DFT (PBEsol) run on Cu3P (space group P63/mmc) finished: unit cell volume = 98.10 Å³, number of atoms in the cell = 8
SevenNet-l3i5 (machine-learned potential) run on Li4TiS4 (space group #121) finished: unit-cell volume (18 atoms) = 379.1 Å³
r2SCAN meta-GGA run on Ca2ScTaO6 (space group #14) finished: conventional cell volume (20 atoms) = 243.8 Å³
r2SCAN+D4 run on Ca5MgS6 (space group #12) finished: volume of the conventional unit cell (24 atoms) = 527.8 Å³
MACE-MPA-0 (machine-learned potential) run on TiSiO4 (titanium orthosilicate) (space group #5) finished: unit cell volume (24 atoms) = 442.1 Å³, volume per atom = 18.42 Å³
r2SCAN meta-GGA run on Pb2Hg2Se3Te (space group #160) finished: volume of the conventional unit cell (hexagonal axes) = 858.1 Å³, number of formula units Z = 3
r2SCAN meta-GGA run on Ca2AsCl (space group #166) finished: volume of the unit cell (hexagonal axes, Z = 3) = 319.8 Å³
r2SCAN+rVV10 run on In2NbCl6 (space group P21/c) finished: conventional cell volume = 477.9 Å³, number of atoms in the cell = 18
r2SCAN meta-GGA run on Y2Pt4In3Sn (space group #115) finished: cell volume V = 213.9 Å³, number of atoms in the cell = 10
PBE+D3(BJ) run on Cu2SbBr (space group #156) finished: conventional cell volume = 280.0 Å³, number of formula units Z = 3
PET-MAD-S 1.6 (machine-learned potential) run on Pb5CdTe6 (space group #12) finished: unit-cell volume = 813.4 Å³, number of formula units Z = 2, volume per atom = 33.89 Å³
DFT (PBEsol) run on HfTiGe2O8 (space group #65) finished: unit cell volume (24 atoms) = 250.7 Å³, volume per atom = 10.45 Å³
DFT (PBE) run on LiPt2Al (space group #225) finished: unit cell volume (16 atoms) = 217.8 Å³
r2SCAN meta-GGA run on AgAlGeSe4 (space group #82) finished: volume of the unit cell (14 atoms) = 365.5 Å³
r2SCAN meta-GGA run on BaPoO3 (space group #74) finished: unit cell volume = 339.2 Å³, number of formula units Z = 4, volume per atom = 16.96 Å³
r2SCAN meta-GGA run on Cr2NiRh6 (space group #69) finished: unit cell volume = 476.6 Å³, number of atoms in the cell = 36